Simulation summary

Task: estimate the DFT (r2SCAN) result for Zr$_{6}$C$_{3}$N$_{2}$(0 0 1) in C2/m, monoclinic (terminated by 2 N, with 3 Zr beneath and, on the other side, terminated by 3 Zr, with 3 C beneath).
Answer: mean surface energy 2.63 J/m² and mean tensile surface stress averaged over directions -0.9 N/m

Q: What does DFT (r2SCAN) give for GdZnSn$_{2}$ in P4/nmm, tetragonal?
A: The highest mode slope is 4.1 cm-1/GPa, the highest mode Gruneisen parameter is 1.50, the least Gruneisen parameter of modes from 50 cm-1 is 1.4 and the bulk modulus is 63 GPa.

Q: What does DFT (r2SCAN) give for Zr4GaGe in I422?
A: The field gradient Vzz (Zr) is 6.06 ×10²¹ V/m², the field gradient's asymmetry (Zr) is 0.52, the quadrupole coupling size (Zr) is 25.8 MHz, the highest NQR line (Zr) is 7.38 MHz, the field gradient Vzz (Ga) is 9.83 ×10²¹ V/m² and the field gradient's asymmetry (Ga) is 0.00.

Task: estimate the r2SCAN+rVV10 and r2SCAN result for AgIn$_{3}$Se$_{5}$ in P1, triclinic (remark: signs depend on the cell's orientation).
Answer: piezoelectric stress coefficient (e31) 0.04 C/m², piezoelectric stress coefficient (e32) 0.06 C/m², piezoelectric stress coefficient (e33) 0.05 C/m², piezoelectric stress coefficient (e34) -0.01 C/m², piezoelectric stress coefficient (e35) -0.19 C/m² and piezoelectric stress coefficient (e36) -0.13 C/m²

Task: estimate the DFT (r2SCAN) result for Ni$_{6}$AuZn$_{2}$ in C2/m, monoclinic.
Answer: states at the Fermi level 0.93 per eV per atom

Task: estimate the PET-OMat-S (machine-learned potential) result for LaRuGe$_{2}$ in R-3m, rhombohedral (remark: without LO-TO splitting).
Answer: highest zone-center phonon frequency 212 cm⁻¹

Q: What does r2SCAN+rVV10 give for K$_{2}$BaPaTe$_{4}$ in P2/m, monoclinic?
A: The energy above hull is 29 meV/atom, the cohesive energy is 4.07 eV/atom, the density is 5.02 g/cm³ and the formation energy with spin-orbit coupling is -1.449 eV/atom.

Task: estimate the r2SCAN+SOC result for Li2Mg3TiO6 in C2/m.
Answer: r2SCAN gap with the coupling 3.50 eV

Q: What does r2SCAN with HSE06 band edges give for a Cu vacancy defect in CBTS in P3$_{1}$21, trigonal (defect formation energy minimized over growth conditions)?
A: The formation energy with Fermi level in mid gap is 0.26 eV.

Q: What does hybrid DFT (HSE06) give for a random alloy of Si0.933Sn0.067 in Fd-3m?
A: The computed band gap is 1.1 eV.

Q: What does DFT (r2SCAN) give for In$_{3}$AlP$_{2}$N$_{2}$ in Pmm2, orthorhombic?
A: The lowest optical phonon at the zone centre (negative if imaginary) is 54.87 cm⁻¹.

Task: estimate the r2SCAN+rVV10 result for a-Si-Sr-O-N (cation ratio Si:Sr = 84:16, N/(N+O) = 0.74) (remark: a learned potential made the glass).
Answer: mean Born charge (N) -2.32 e, mean Born charge (O) -2.00 e, mean Born charge (Si) 3.10 e and mean Born charge (Sr) 2.54 e

Task: estimate the HSE06+SOC result for electrons in Cu2ZnSnTeSe3 in Cm.
Answer: highest power factor over relaxation time (300 K) 2.8 ×10¹⁰ W/(m K² s), highest power factor over relaxation time (600 K) 9.9 ×10¹⁰ W/(m K² s) and highest power factor over relaxation time (900 K) 20 ×10¹⁰ W/(m K² s)

Q: What does DFT (r2SCAN) give for Co$_{6}$Sn$_{2}$B in Fm-3m, cubic?
A: The elastic constant (C11) is 209 GPa, the elastic constant (C12) is 146 GPa and the elastic constant (C44) is 92.0 GPa.

Q: What does r2SCAN+rVV10 give for a substitutionally disordered alloy of Cd$_{0.629}$Ge$_{0.371}$Te in F-43m, cubic (remark: The cell didn't keep the structure that is given, since its atoms moved up to 1.2 Å from their sites and it was strained by 14%, so its values are those of a distorted form)?
A: The mean lengths of the given structures bonds (Cd–Te) is 2.85 Å and the mean lengths of the given structures bonds (Ge–Te) is 2.88 Å.

Q: What does DFT (r2SCAN) give for the (001) surface of BaC8 in Fddd (ending in half a plane of Ba over 8 C)?
A: The tensile surface stress averaged over directions is 1.1 N/m.

Q: What does DFT (r2SCAN) give for Sr$_{4}$Nb$_{2}$O$_{9}$ in P6$_{3}$/m, hexagonal?
A: The energy above hull is 0.0 meV/atom, the cohesive energy is 6.22 eV/atom and the density is 4.80 g/cm³.

Q: What does r2SCAN+rVV10 give for thulium antimonide in Pm-3m, cubic?
A: The plasma frequency is 4.37 eV, the rms Fermi velocity is 6.50 ×10⁵ m/s and the resistivity times mean free path is 17.8 ×10⁻¹⁶ Ω m².

Task: estimate the r2SCAN+rVV10 result for NbCO$_{4}$ in P2$_{1}$/c, monoclinic.
Answer: net magnetic moment 0.0 μB per atom

Task: estimate the DFT (r2SCAN) result for the (110) surface of Th6Mg23 in Fm-3m (ending in 2 Mg over 2 Th and, on the other side, ending in Th2Mg11 over 2 Mg).
Answer: mean surface energy 0.97 J/m² and mean tensile surface stress averaged over directions 0.9 N/m

Q: What does r2SCAN with HSE06 band edges give for a S vacancy defect in Bi$_{2}$MgS$_{4}$ in C2/m, monoclinic (4i, frac. coords. 0.17 0 0.68, growth conditions minimizing the defect's E$_{form}$) (remark: further charges may be stable)?
A: The formation energy with Fermi level at valence band top (charge +2) is -1.21 eV, the formation energy with Fermi level at valence band top (charge +1) is 0.24 eV and the formation energy with Fermi level at valence band top (charge 0) is 1.41 eV.

Task: estimate the r2SCAN+U result for GeMoO$_{4}$ in I4$_{1}$md, tetragonal.
Answer: effective density of valence states at 300 K 2.2e+20 per cm³, distance to the next valence band of its spin 0.00 eV and distance to the valence top of the other spin 1.40 eV

Q: What does r2SCAN+U give for NaLi2CeI6 in R3?
A: The distance to the next valence band of its spin is 0.46 eV and the distance to the valence top of the other spin is 0.44 eV.

Q: What does DFT (r2SCAN) give for Zn5Bi in P6/mmm?
A: The absorption of a small sphere in water (400 to 700 nm) is 5.4 μm²/μm³ and the absorption of a small sphere in water (700 to 1350 nm) is 2.0 μm²/μm³.